Computed values

rhombohedral In3Ga5P2As6 (R3m, #160) by HSE06 => unit cell volume (hexagonal axes) 1167 Å³, number of formula units Z 3
monoclinic Sr2SiS4 (P21/m, #11) by r²SCANh => unit cell volume (14 atoms) 344.0 Å³, volume per atom 24.57 Å³
orthorhombic TaPt2 (Immm, #71) by r²SCAN => unit cell volume (6 atoms) 94.68 Å³, volume per atom 15.78 Å³
tetragonal Mg4SnSi (P4/mmm, #123) by LDA => unit cell volume 137.4 Å³, number of atoms in the cell 6
rhombohedral RbKSn8P6O24 (R3, #146) by PBE => unit cell volume (hexagonal axes) 2273 Å³, number of formula units Z 3, volume per atom 18.94 Å³
GaAl(PO4)2 (C2) by r²SCAN => unit cell volume 342.2 Å³, number of formula units Z 2, volume per atom 14.26 Å³
tetragonal La2NiPt4Ga3 (P-4m2, #115) by r²SCAN => unit cell volume 189.2 Å³, number of formula units Z 1
monoclinic ZnCd2Hg3S3Te3 (Cm, #8) by PBEsol => unit cell volume (Z = 2) 683.5 Å³